Na2LiVS2Se2 [P2] was studied in vdW-DF2, where its mixing energy relative to Li₃VS₂Se₂ and Na₃VS₂Se₂ in the Cmm2 structure equals -2.535 meV/atom.